SrMgPt (space group Pnma); DFT-r2SCAN; net moment per formula unit 0.00 μB
Y₂PdH₂ (space group I4/mmm); DFT-r2SCAN; net moment per formula unit 0.00 μB
Hf2WC3 (space group P-3m1); DFT-r2SCAN; net moment per formula unit 0.00 μB
Cs₂Fe₂Ta₄O₁₃ (space group C2/m); DFT-r2SCAN (remark: another spin order may be lower); net moment per formula unit 8.00 μB
ScNiRhSi₃ (space group I4/mmm); DFT-r2SCAN; net moment per formula unit 0.00 μB
TiFe (space group Pm-3m); r²SCAN-L; net moment per formula unit 0.00 μB
KGeTaO₅ (space group P-1); DFT-r2SCAN; net moment per formula unit 0.00 μB
cubic perovskite RbMgF₃; r²SCAN+rVV10; net moment per formula unit 0.00 μB
S₄O₁₁ (space group P1); DFT-r2SCAN; net moment per formula unit 0.00 μB
Nb₂Mo₂C₃ (space group C2/m); DFT-r2SCAN; net moment per formula unit 0.00 μB
PbSnPo₂ (space group R-3m); r²SCAN+rVV10; net moment per formula unit 0.00 μB
BaNdV2O5 (space group P4/mmm); DFT-PBEsol (remark: doubtful: the run may have ended in a false, metastable or unconverged electronic or spin state; another spin order may be lower); net moment per formula unit 3.16 μB
Tl₂Mn₂AsS₆ (space group C2/m); DFT-r2SCAN; net moment per formula unit 7.00 μB
LaRu (space group Pm-3m); DFT-PBE; net moment per formula unit 0.00 μB
Cs₃Na₂LiSb₂ (space group P6₃/mmc); DFT-r2SCAN; net moment per formula unit 0.00 μB
U₂Co₃Si (space group P6₃/mmc); DFT-HSE06 (remark: other calculations of this phase find no net moment); net moment per formula unit 2.21 μB
mullite-type Bi₂Ga₄O₉; DFT-r2SCAN; net moment per formula unit 0.00 μB
Er₂RhSi₃ (space group C222₁); r²SCAN+rVV10 (remark: 4f moments left out); net moment per formula unit 0.00 μB
K2NiF4-type K₂MnF₄; rev-vdW-DF2+U; net moment per formula unit 0.00 μB
Sc2Rh5AuB2 (space group P4/mmm); DFT-r2SCAN; net moment per formula unit 0.00 μB
VTcOsGe (space group F-43m); DFT-r2SCAN; net moment per formula unit 0.00 μB
BaSrDy₄O₈ (space group Pmc2₁); PBE0 (remark: 4f moments left out); net moment per formula unit 0.00 μB
Ag4VOsO6 (space group C2); PBE+U (remark: another spin order may be lower); net moment per formula unit 3.94 μB
Zr₄Se₇S (space group P3m1); r²SCAN+rVV10; net moment per formula unit 0.00 μB